First-principles data

compound	space group	case	method	remark	result
Mn4ZnAlC2	P-6m2	-	r2SCAN	-	largest spin magnetic moment in an atom-centered sphere 2.54 μ_B; average spin splitting in the highest 1 eV of occupied states 0.028 eV; avg. spin splitting (CBM to CBM + 1 eV) 0.018 eV; maximum current spin polarization 0.0 %; ΔE (lowest non-altermagnetic order minus lowest altermagnetic order) 0.8 meV per magnetic atom
Ra2GeO4	I4/mmm	-	HSE06	-	average volume per atom 15.8 Å³/atom
Mo5As4	I4/m	(110) surface	r2SCAN	on (110), next to Mo	Ea(NH3(g) dissociative adsorption, r2SCAN) 0.75 eV; ETS for NH3 dissociation in r2SCAN 0.75 eV; final-state energy for NH3 dissociation onto adjacent sites (r2SCAN) 0.18 eV
Ba4TiRuO8	Cmmm	in the unit cell of Sr4TiRuO8	PBEsol	-	calculated energy band gap 0.00 eV
KAsOF4	P2_1/c	conduction electrons	HSE06 with spin–orbit coupling	-	Seebeck coefficient (1e+18 cm⁻³ doping, 900 K) -602 uV/K; Seebeck coefficient (1e+19 cm⁻³ doping, 900 K) -405 uV/K; Seebeck coefficient (1e+20 cm⁻³ doping, 900 K) -213 uV/K; Seebeck coefficient (1e+21 cm⁻³ doping, 900 K) -63 uV/K
NaZn(CO3)(OH)	Pc	-	r2SCAN	-	stiffness matrix element C44 26.5 GPa; stiffness matrix element C55 12.1 GPa; stiffness matrix element C66 17.8 GPa; stiffness matrix element C15 -1.2 GPa; stiffness matrix element C25 0.7 GPa; stiffness matrix element C35 -0.8 GPa
Rb4Cu3PuCl12	Fmmm	-	r2SCAN+U+rVV10	-	mean Bader atomic volume of rubidium 27.4 Å³; mean Bader atomic volume of copper 11.5 Å³; mean Bader atomic volume of plutonium 17.7 Å³; mean Bader atomic volume of chlorine 28.7 Å³
AgZnVO4	I-4	H interstitial defect (H_{i})	r2SCAN with HSE06 band edges	-	trap level Et − Ev (+/0) 2.70 eV; trap depth Ec − Et (+/0) 1.07 eV; trap level Et − Ev (0/−) 3.42 eV; trap depth Ec − Et (0/−) 0.34 eV
CaMo6Se4S4	P1	-	HSE06	-	calculated energy band gap 0.00 eV
PrZn3MnN4	I4/m	-	r2SCAN	4f moments left out	net spin moment 0.44 μB per atom
AgNa2Cl3	P-3m1	-	AK13	-	me* 0.94 m_0
Fe2CoNi8	C2/m	-	r2SCAN	-	minimum cobalt–nickel bond distance d_min 2.44 Å; minimum iron–nickel bond distance d_min 2.45 Å; nearest-neighbour Ni–Ni distance 2.46 Å
MnGaMoO6	P4_2nm	-	r2SCAN+U	-	local magnetic moment on Mn 2.73 μ_B; local magnetic moment on Mo 0.57 μ_B
Ni2InSe2S	Cc	-	r2SCAN	-	minimum nickel–sulfur bond distance d_min 2.21 Å; minimum nickel–selenium bond distance d_min 2.39 Å; minimum indium–sulfur bond distance d_min 2.51 Å
monoclinic wolframite ScNbO4	-	Sc vacancy (VSc)	r2SCAN with HSE06 band edges	further charges may be stable	zero-phonon line for electron capture in charge state +1 3.38 eV; lattice reorganization energy λ (e⁻ capture, initial q = +1) 2.79 eV
Mg2Ni5P3	Cmc21	-	r2SCAN	-	orbital-resolved DOS at EF for Ni 3d (eV⁻¹ per Ni atom) 0.62; orbital-resolved DOS at EF for P 3p (eV⁻¹ per P atom) 0.43